DFT results

* In<sub>2</sub>MgS<sub>4</sub> in Fd-3m: ensemble Monte Carlo (on r2SCAN's valleys corrected by HSE06) peak drift velocity v<sub>p</sub> of electrons 1.25 10⁷ cm/s, field strength at which the electron drift velocity rises to 90% of its maximum 180 kV/cm, electron drift mobility in the field direction from Monte Carlo simulation 120 cm²/(V s), mean electron energy ⟨E⟩ (F = 100 kV/cm) 0.061 eV, mean electron velocity over the first 50 nm of travel (E = 100 kV/cm) 0.75 10⁷ cm/s, v<sub>drift</sub> (electrons, F = 100 kV/cm) 0.79 10⁷ cm/s